r²SCAN shifted to the HSE06 gap gives Rb2PbGeO4 (Pmmn, #59) a refractive index for 589 nm light polarised parallel to the a-axis of 1.88, an index of refraction for b-polarized light (589 nm) of 1.93 and a n (E ∥ c, λ = 589 nm) of 1.87.
r²SCAN+rVV10 shifted to the HSE06 gap predicts that K2NdAcTe4 (P2/m, #10) has an index of refraction at 589 nm for light polarized perpendicular to the ab-plane of 2.53, a refractive index for 589 nm light polarised parallel to the a-axis of 2.79 and an index of refraction for b-polarized light (589 nm) of 2.79.
r²SCAN+rVV10 shifted to the HSE06 gap predicts that YBr4 (C2/m) has a refractive index (589 nm, 36° from c) of 1.73, an index of refraction for b-polarized light (589 nm) of 1.74 and a refractive index n at 27° from [100] (λ = 589 nm) of 1.90.
r²SCAN+rVV10 shifted to the HSE06 gap gives Cs6CaS4 (P63mc, #186) an ordinary refractive index at 589 nm of 1.96 and a n (E ∥ c, λ = 589 nm) of 1.97.
r²SCAN+rVV10 shifted to the HSE06 gap gives C10H14B2Cl4N2O4Pd (P-1) a refractive index for 589 nm light polarised at an angle of 23° to the b-axis of 1.64, a refractive index (589 nm, 36° from c) of 1.90 and a refractive index n at 28° from [100] (λ = 589 nm) of 1.92.
r²SCAN+rVV10 shifted to the HSE06 gap predicts that KInBr4 (Pnna) has a refractive index for 589 nm light polarised parallel to the a-axis of 1.84, an index of refraction for b-polarized light (589 nm) of 1.84 and a n (E ∥ c, λ = 589 nm) of 1.83.
r²SCAN shifted to the HSE06 gap gives Be3P2 (P42/nmc, #137) an ordinary refractive index at 589 nm of 3.30 and a n (E ∥ c, λ = 589 nm) of 3.25.
r²SCAN shifted to the HSE06 gap predicts that Ba3Lu2O5Se (P4/mmm, #123) has an ordinary refractive index at 589 nm of 2.13 and a n (E ∥ c, λ = 589 nm) of 2.18.